Q: What does DFT (PBEsol) give for tetragonal CuTlTe2 (I-42d) (-1.5% biaxial strain parallel to (001), zero out-of-plane strain) (remark: without LO-TO splitting)?
A: The highest phonon wavenumber at q = 0 (without LO–TO splitting) is 197 cm^-1.